DFT results

With r²SCAN, we obtain for Y3Mg3RhPtCu (P-6) a formation energy of -0.63 eV per atom. Calculations on MoFeCoPb (F-43m) with PET-OMat-S (machine-learned potential) yield a formation energy of 0.52 eV per atom.